Simulation summary

According to DFT-r2SCAN, NaGaH4 [Cmcm] has an electron effective mass of 0.67 m_e.
According to DFT-r2SCAN, monoclinic TcAcBaN4 [P21/m, #11] has an electron effective mass of 1.10 m_e.
At the DFT-PBEsol level, Rb$_{2}$LaBiTe$_{3}$S [Pm] (remark: doubtful) shows an electron effective mass of 0.28 m_e.
According to HSE06 with spin-orbit coupling where it matters, beta-PbF$_{2}$ has an electron effective mass of 0.80 m_e.
According to HISS, Zn$_{6}$Te$_{5}$Se [Cm] has an electron effective mass of 0.16 m_e.
At the r2SCAN+rVV10 level, NbSeS [P6$_{3}$mc] shows an electron effective mass of 3.10 m_e.
According to DFT-r2SCAN, Ag3AuF6 [P21/c] has an electron effective mass of 2.70 m_e.
At the r2SCAN+rVV10 level, C$_{4}$H$_{12}$Cu$_{3}$N$_{20}$ [P-1] shows an electron effective mass of 9.80 m_e.
According to AM05, Sc3AlO6 [R-3] has an electron effective mass of 3.19 m_e.
At the r2SCAN+rVV10 level, K2TlScBr6 [R3] shows an electron effective mass of 3.00 m_e.
At the DFT-r2SCAN level, Ba$_{2}$GdBiO$_{6}$ (barium gadolinium bismuth oxide) [C2/m] shows an electron effective mass of 0.50 m_e.
At the DFT-r2SCAN level, LuBiCd2O6 [R-3] shows an electron effective mass of 0.24 m_e.
At the r2SCAN+D3(BJ) level, TiPt$_{2}$S$_{2}$Se$_{4}$ [Cm] shows an electron effective mass of 0.54 m_e.
At the r2SCAN+rVV10 level, K$_{3}$TeS$_{2}$ [P-62m] shows an electron effective mass of 0.18 m_e.
At the r2SCAN+rVV10 level, C$_{7}$H$_{8}$Cl$_{3}$N$_{4}$ORe [P-1] shows an electron effective mass of 12.00 m_e.
According to PBEsol+D3, a freestanding sheet of Sn$_{3}$S$_{4}$Se$_{2}$ (+0.75% biaxial strain in its plane) (remark: doubtful) has an electron effective mass of 0.36 m_e.
According to DFT-r2SCAN, Li4HfTiO6 [C2] has an electron effective mass of 2.60 m_e.
According to DFT-r2SCAN, Ag2GeO3 [Cmc21] has an electron effective mass of 0.35 m_e.
According to r2SCAN+rVV10, AgAl$_{2}$Te$_{3}$Br [Cm] has an electron effective mass of 0.39 m_e.
According to DFT-PBEsol, Be$_{2}$ZnCdS$_{4}$ (beryllium zinc cadmium sulfide) [Pm] has an electron effective mass of 0.32 m_e.
According to DFT-PBEsol, Sr$_{3}$As$_{2}$O$_{8}$ [R-3m] has an electron effective mass of 0.40 m_e.
According to DFT-r2SCAN, ScPaTiO$_{6}$ (scandium protactinium titanium oxide) [P-31c] has an electron effective mass of 3.20 m_e.
At the r2SCAN+U level, Sr$_{9}$Ni$_{7}$O$_{21}$ (strontium nickel oxide) [R-3c] shows an electron effective mass of 14.00 m_e.
According to r2SCAN+D3(BJ), GaPS2Se2 [C2] has an electron effective mass of 0.71 m_e.